When CeAuAl (Pnma) is calculated with r2SCAN, the Al 3p electron count per atom (filled states) is 2.3 and the occupied Al 3p band centre relative to EF is -2.34 eV.

We ran revTPSS on Hf4KN9Nb2 (C2) and found that its net magnetization is 0.0 μ_B/atom.

We ran r²SCAN with spin–orbit coupling on holes in the valence band of N3NbSr2 (C2/c) and found that its thermoelectric power at room temperature and a carrier density of 1e+18 cm⁻³ is 643 μV/K, its thermoelectric power at room temperature and a carrier density of 1e+19 cm⁻³ is 446 μV/K, its thermoelectric power at room temperature and a carrier density of 1e+20 cm⁻³ is 258 μV/K and its thermoelectric power at room temperature and a carrier density of 1e+21 cm⁻³ is 102 μV/K.

We ran HSE06 on Ru2TaZr (P4/mmm) (+2.4% strain applied along the [100] axis) and found that its computed VBM–CBM gap is 0.0 eV.

We ran r2SCAN on HfLaRh (P4/nmm) and found that its DOS(EF) (with SOC) is 0.99 per eV per atom and its atomisation energy per atom including spin-orbit effects is 5.69 eV per atom.

We ran HSE06 with spin–orbit coupling on electrons in the conduction band of Ba3S6ScY (R-3c) and found that its thermoelectric power at room temperature and a carrier density of 1e+18 cm⁻³ is -663 μV/K, its thermoelectric power at room temperature and a carrier density of 1e+19 cm⁻³ is -464 μV/K, its thermoelectric power at room temperature and a carrier density of 1e+20 cm⁻³ is -265 μV/K and its thermoelectric power at room temperature and a carrier density of 1e+21 cm⁻³ is -67 μV/K.

We ran r²SCAN+rVV10 on neutral Vac_Er in Er2RhSi3 (Fmmm) (remark: 4f moments left out) and found that its ΔM_tot per vacancy is 0.00 μ_B.

We ran r²SCAN+rVV10 and r²SCAN on As2BaIn2 (P2/m) and found that its mean LO phonon frequency ωLO is 20 meV.

We ran r2SCAN on a (101) slab of post-spinel CdO4Rh2 (remark: may be polar) and found that its E_surf is 1.8 J/m^2.

When Ca2BiZnO5 (Cmc21) is calculated with r²SCAN shifted to the HSE06 gap, the index of refraction for a-polarized light (589 nm) is 2.12, the refractive index n along [010] at λ = 589 nm is 2.46 and the nc(589 nm) is 2.14.

When Ag3PbBr2F6 (C2/m) is calculated with r2SCAN, the Br 4p electron count per atom (filled states) is 5.4, the occupied Br 4p band centre relative to EF is -2.37 eV, the F 2p electron count per atom (filled states) is 5.6 and the occupied F 2p band centre relative to EF is -3.84 eV.

When cubic SrTiO3 (Pm-3m) is calculated with r2SCAN, the average electronic dielectric constant is 5.64. In the lab, it shows an electronic permittivity of 6.2 (square of refractive index).